At the TPSS level, a Sb dopant on a Si site in hexagonal molybdenum disilicide (1 in every 18 substituted) shows a theoretical energy gap between occupied and unoccupied states of 0.000 eV.